| crystal | symmetry | case | theory | remark | result | measured |
|---|---|---|---|---|---|---|
| Y$_3$Au$_2$In | P4/mmm, #123 | +2% isotropic strain within the (100) plane | r²SCAN | - | wavenumber of the lowest-lying optical phonon at the Brillouin zone centre (negative if imaginary) 41.83 1/cm | - |
| a-Al-N (50 at.% N, balance Al) | - | H at an interstitial site (H$_{\mathrm{i}}$), mean of the individual site values, E$_F$ at the valence band top, Δμ = 0 relative to the H$_2$ molecule | HSE | this method failed its lab check in oxides; a learned potential made the glass; the carrier often lies away from the defect | formation energy for q = 0 0.39 eV | - |
| Sr2CuTeO6 | I4/m | (101) surface | r²SCAN | - | surface energy per unit area 1.02 J/m^2 | - |
| MgSn$_5$Te$_6$ | C2/m, #12 | T = 300 K | r2SCAN+rVV10 | - | percentage ratio of third-order to harmonic forces under classical thermal sampling 26; percentage share of four-phonon interactions in the scattering of heat-conducting phonons 17 | - |
| SnSi$_7$ | Amm2, #38 | - | GGA-PBEsol | - | Voigt–Reuss–Hill shear modulus 52.62 GPa; Hill Young's modulus E$_H$ 130.4 GPa; Hill-averaged Poisson ratio 0.239; empirically predicted hardness H$_V$ 7.946 GPa; longitudinal wave velocity of the polycrystalline aggregate 7.119 km s⁻¹; transverse acoustic velocity v$_T$ in polycrystalline form 4.170 km s⁻¹ | - |
| Hg$_4$Zn$_3$BeSe$_8$ | P1, #1 | - | r2SCAN+rVV10 | - | hydrogenic donor binding energy 5.4 meV; effective Bohr radius of a hydrogenic donor 94.0 Å; total (electronic + ionic) dielectric constant ε$_0$ for screening of a point charge 14.2 | - |
| Li2PtF6 | P42/mnm | - | r²SCAN | - | valence-band separation E$_{v1}$ − E$_{v2}$ 0.00 eV | - |
| trititanium aluminide (Ti$_3$Al) | P6$_3$/mmc, #194 | - | HSE | - | calculated bandgap 0.00 eV | band gap = 0 eV (metallic, no gap) |
| Hf$_2$Ni$_2$AlSb | I$\bar{4}$2d, #122 | - | r2SCAN shifted to the HSE06 gap | - | calculated excess of the optical onset over the energy gap 0.16 eV; absorption threshold for vertical transitions at α = 10 μm⁻¹ 1.36 eV; absorption coefficient at 589 nm from direct transitions 46 per μm; ideal solar cell efficiency η (thickness L = 0.5 μm, direct absorption) 18.7 % | - |
| Zn$_2$CrS$_4$ | P1, #1 | - | r2SCAN+rVV10 | - | density ρ 3.95 g cm⁻³; energy relative to competing phases 68 meV/atom; E$_{coh}$ per atom 3.66 eV atom⁻¹; density of states at the Fermi level 0.04 per eV per atom | - |
| BaPdO$_3$ | P6$_3$mc, #186 | - | AM05 | - | electron effective mass 1.65 m0 | - |
| pyr-iron(III) fluoride | - | - | r2SCAN+U | - | single-crystal elastic constant C11 99.1 GPa; single-crystal elastic constant C12 38.8 GPa; single-crystal elastic constant C44 45.2 GPa | - |
| praseodymium oxytelluride (Pr$_2$O$_2$Te) | I4/mmm, #139 | n-type conduction | r2SCAN with spin–orbit coupling | - | Seebeck coefficient S at T = 600 K and doping concentration 1e+18 cm⁻³ -772 μV K⁻¹; Seebeck coefficient S at T = 600 K and doping concentration 1e+19 cm⁻³ -573 μV K⁻¹; Seebeck coefficient S at T = 600 K and doping concentration 1e+20 cm⁻³ -374 μV K⁻¹; Seebeck coefficient S at T = 600 K and doping concentration 1e+21 cm⁻³ -170 μV K⁻¹ | - |
| Ti3Sn | Pm-3m | - | r²SCAN | - | shear modulus G 49 GPa; Young's modulus E 128 GPa | - |
| SnO/SnSe$_2$ vdW heterojunction | - | - | r2SCAN+rVV10 with HSE06 band edges | this method failed a lab check: barrier for holes | valence-band edge of SnSe$_2$ above that of SnO -0.301 eV | - |
| BiRhS$_2$ | P3m1, #156 | - | HSE | - | calculated bandgap 0.00 eV | - |
| AgScW$_2$O$_8$ | P1, #1 | - | r2SCAN shifted to the HSE06 gap | - | static refractive index n(0) 2.18; ε$_∞$ 4.76; refractive index at 589 nm 2.26; optical birefringence (λ → ∞) 0.188; birefringence Δn at 589 nm 0.217; V-number 21 | - |
| Dy3Ni13B2 | P6/mmm | - | r²SCAN | - | K$_0$ 172 GPa | - |
| lithium neodymium tetraphosphate (LiNdP$_4$O$_{12}$) | C2/c, #15 | T = 300 K | r²SCAN | - | median mean free path of heat-carrying phonons 36 nm; median phonon group velocity (heat-carrying modes) 3.0 km s⁻¹; median lifetime of the phonons responsible for heat conduction 11 ps | - |
| YTaN$_2$ | Pnma, #62 | - | r²SCAN | - | V$_{zz}$ at the Y nucleus -3.38 ×10²¹ V/m²; EFG asymmetry (Y) 0.27; V$_{zz}$ at the Ta nucleus 18.4 ×10²¹ V/m²; EFG asymmetry (Ta) 0.22; Ta NQCC (absolute value) 1410 MHz; max. NQR freq. (Ta) 301 MHz | - |
| Nb$_2$Al$_3$ | Fdd2, #43 | - | r²SCAN | - | unscreened free-carrier plasma energy ħω_p 3.32 eV; smallest eigenvalue of the unscreened plasma frequency tensor 3.18 eV; lowest plasmon energy ħω_pl 18.03 eV; solar absorptance α$_s$ (opaque) 47 %; visible transmittance T$_{vis}$ at a film thickness of 10 nm 24 %; energy width ΔE of the hyperbolic window 0.00 eV | - |
| hcp Sm | P63/mmc | - | r²SCAN | - | K/G 1.63; P-wave velocity V$_P$ 2.97 km s⁻¹; shear sound velocity 1.73 km s⁻¹; average sound velocity 1.92 km s⁻¹; Debye temperature 175 K; amorphous limit of the lattice thermal conductivity 0.34 W/mK | Sm (R-3m): longitudinal speed of sound = 2.89 km/s, transverse speed of sound = 1.618 km/s (293 K), Debye temperature = 147 K (calorimetric) |
| ScMg4Pd5 | P4/mmm | - | r²SCAN | - | E$_{form}$ -0.76 eV atom⁻¹ | - |
| BaCaVF$_7$ | P2$_1$/c, #14 | - | r2SCAN+U | - | K/G 2.41; P-wave velocity V$_P$ 4.58 km s⁻¹; shear sound velocity 2.37 km s⁻¹; average sound velocity 2.65 km s⁻¹; Debye temperature 325 K; amorphous limit of the lattice thermal conductivity 0.88 W/mK | - |
| NaCHN$_4$·H$_2$O | Pmma, #51 | - | r2SCAN+rVV10 | - | V$_{zz}$ at the O nucleus -12.8 ×10²¹ V/m²; EFG asymmetry (O) 0.86; O NQCC (absolute value) 7.93 MHz; max. NQR freq. (O) 2.14 MHz | - |
| calcium acid pyrophosphate (CaH$_2$P$_2$O$_7$) | C2/c, #15 | Ca self-interstitial (Ca$_{\mathrm{i}}$), optimal growth conditions for forming the defect | r2SCAN with HSE06 band edges | further charges may be stable | formation energy (charge +2, Fermi level at VBM) -3.69 eV; formation energy (charge 0, Fermi level at VBM) 6.01 eV | - |
| Al$_5$As$_3$S$_3$ | Pmm2, #25 | S on the As site (SAs), Wyckoff 1c, x = 0.5, y = 0, z = 0.26, in the chemical potential limit that most favors the defect | r2SCAN with HSE06 band edges | - | formation energy with the Fermi level at midgap 0.30 eV | - |
| LaHfNbN$_3$ | P2$_1$/m, #11 | - | r²SCAN | - | DOS at E$_F$ with SOC 0.31 per eV per atom; atomisation energy per atom including spin-orbit effects 6.70 eV atom⁻¹ | - |
| C$_{18}$H$_{14}$F$_4$I$_2$N$_2$S$_2$ | P$\bar{1}$, #2 | - | r2SCAN+rVV10 | - | effective hole mass parallel to a 2.0 m0 | - |
| Sr$_2$GaGeN | P2$_1$/m, #11 | Si replacing Ga (SiGa) | DD-RSH-CAM | further charges may be stable | E(1+/0) - E$_{VBM}$ 0.49 eV; E$_{CBM}$ - E(1+/0) 0.02 eV | - |
| MnRh$_3$Zn$_3$ | R$\bar{3}$m, #166 | - | r²SCAN | - | ħω_p 4.31 eV; root mean square (RMS) electron velocity on the Fermi surface 5.46 ×10⁵ m/s; figure of merit ρ$_{0λ}$ 15.3 ×10⁻¹⁶ Ω m²; min. plasma freq. 3.94 eV; largest intraband plasma frequency 4.48 eV; best-axis ρλ 14.0 ×10⁻¹⁶ Ω m² | - |
| Sr$_2$CoSbO$_6$ | C2/m, #12 | - | HSE | - | largest magnitude of the magnetisation integrated over one Co-centred atomic sphere 3.07 μB; largest magnitude of the magnetisation integrated over one O-centred atomic sphere 0.13 μB | - |